DFT results

Calculations on RhGa3 (Cmcm) with r²SCAN yield a volume of the unit cell (Z = 4) of 249.0 Å³ and a volume per atom of 15.56 Å³.
Calculations on orthorhombic Mo11 O48 Sc1 W12 (Cmmm, orthorhombic) with r²SCAN+U yield a unit cell volume (Z = 2) of 1695 Å³.
With rev-vdW-DF2, we obtain for WMoS2Te2 (P-3m1) a cell volume of 258.0 Å³ and a number of formula units Z of 2.
Calculations on tetragonal Co1 Ni1 Si4 (P4/mmm, tetragonal) with PBEsol yield a unit cell volume (Z = 1) of 75.83 Å³ and a volume per atom of 12.64 Å³.
With HSE06, we obtain for trigonal Ba1 O6 Te1 Zr1 (P-31c, trigonal) a unit cell volume of 290.7 Å³, a number of atoms in the cell of 18 and a volume per atom of 16.15 Å³.
With PBEsol, we obtain for tetragonal zirconium(II) hydride a cell volume V (Z = 2) of 53.58 Å³.
Calculations on triclinic Br2 Nb1 Te2 (P-1, triclinic) with r²SCAN+D3(BJ)-ATM yield a unit-cell volume (Z = 2) of 298.3 Å³.
With r²SCAN+D4, we obtain for rhombohedral diantimony trisulfide (Sb<sub>2</sub>S<sub>3</sub>) (R-3m, rhombohedral) a cell volume (hexagonal axes) of 367.7 Å³ and a number of atoms in the cell of 15.
With r²SCAN+U, we obtain for orthorhombic Hf1 Ni3 O5 (Pmma, orthorhombic) a unit cell volume (Z = 8) of 774.0 Å³.
Calculations on monoclinic La1 N4 Y3 (P2/c, monoclinic) with r²SCAN yield a unit cell volume (Z = 2) of 250.4 Å³.
Calculations on Hg3Be2Se4Te (R3m) with HISS yield a unit-cell volume (hexagonal axes) of 752.6 Å³, a number of formula units Z of 3 and a volume per atom of 25.09 Å³.
Calculations on monoclinic Mn5 Rb1 Se8 (C2/m, monoclinic) with r²SCAN yield a volume of the conventional unit cell (Z = 2) of 635.3 Å³.
With r²SCAN+U, we obtain for LiVO3 (C2/c) a cell volume V of 515.2 Å³ and a number of formula units Z of 8.
With r²SCAN, we obtain for monoclinic Mo1 O8 V3 (C2/m, monoclinic) a conventional cell volume of 244.8 Å³ and a number of formula units Z of 2.
Calculations on orthorhombic Ge1 N1 Ta3 (Cmcm, orthorhombic) with PBEsol yield a unit cell volume (20 atoms) of 282.3 Å³ and a volume per atom of 14.12 Å³.
Calculations on KAgAu (Cmcm) with r²SCAN+rVV10 yield a volume of the unit cell (Z = 4) of 301.9 Å³.
Calculations on tetragonal C2 In4 S1 Se1 (I-4, tetragonal) with HSE06 yield a volume of the unit cell of 340.5 Å³ and a number of formula units Z of 2.
Calculations on orthorhombic Co4 Ta6 Ti1 V1 (Amm2, orthorhombic) with PBEsol yield a unit cell volume (24 atoms) of 350.7 Å³.
Calculations on orthorhombic As1 Ba1 Na3 Sb2 Sr2 (Amm2, orthorhombic) with r²SCAN+rVV10 yield a conventional cell volume of 560.3 Å³ and a number of atoms in the cell of 18.
With r²SCAN, we obtain for tetragonal As1 B1 Ge2 (I-42d, tetragonal) a volume of the unit cell of 285.6 Å³ and a number of formula units Z of 4.
Calculations on TlHgO (C2/m) with HSE06 yield a volume of the unit cell (12 atoms) of 316.1 Å³.
Calculations on hexagonal O4 Sn1 Sr3 (P6<sub>3</sub>mc, hexagonal) with r²SCAN yield a unit cell volume (Z = 2) of 276.8 Å³.
With PET-OMat-S (machine-learned potential), we obtain for cubic boron monoarsenide a unit cell volume (Z = 4) of 111.8 Å³.
Calculations on trigonal Mg4 O8 Si1 Sn1 (P3m1, trigonal) with revTPSS yield a unit cell volume of 159.7 Å³ and a number of atoms in the cell of 14.
With r²SCAN, we obtain for tetragonal Ni8 Si1 (I4/mmm, tetragonal) a volume of the conventional unit cell of 187.7 Å³ and a number of atoms in the cell of 18.
With r²SCAN, we obtain for ScPt2Ga (Cmcm) a volume of the conventional unit cell of 265.0 Å³ and a number of atoms in the cell of 16.
Calculations on rhombohedral Co1 Ni1 O6 Ti2 (R3, rhombohedral) with r²SCAN (remark: not the ground state) yield a volume of the conventional unit cell (hexagonal axes) of 303.2 Å³ and a number of atoms in the cell of 30.
With r²SCAN, we obtain for rhombohedral Au1 Ba2 La1 O6 (R-3, rhombohedral) a volume of the conventional unit cell (hexagonal axes) of 476.1 Å³, a number of atoms in the cell of 30 and a volume per atom of 15.87 Å³.
Calculations on tetragonal Ga1 Mg1 P1 (P4/nmm, tetragonal) with LDA yield a unit cell volume (Z = 2) of 112.9 Å³ and a volume per atom of 18.81 Å³.
Calculations on trigonal Co2 Ni1 Si6 (P-3m1, trigonal) with rSCAN yield a unit cell volume of 113.2 Å³ and a number of atoms in the cell of 9.
Calculations on tetragonal Au1 Cu2 In1 (P4/mmm, tetragonal) with AM05 yield a unit cell volume of 60.20 Å³ and a number of atoms in the cell of 4.
Calculations on trigonal Mo1 P3 Ta1 V1 (P3m1, trigonal) with PET-OMat-S (machine-learned potential) yield a unit-cell volume (6 atoms) of 87.63 Å³ and a volume per atom of 14.60 Å³.